At the DFT-HSE06 level, LiSbSe2 (R-3m) shows a computed least direct gap of 1.06 eV.
According to r2SCAN+rVV10, Ca3HfBi5 (P63/mcm) has a formation energy of -0.65 eV per atom.